DFT results

formula; symmetry; theory; remark; energy of mixing from CdHgSe2 and CdHgS2 in the I-42d structure [meV/atom]
CdHgSeS; Cc; TPSS; doubtful: it includes the strain energy of another functional's geometry; 2.743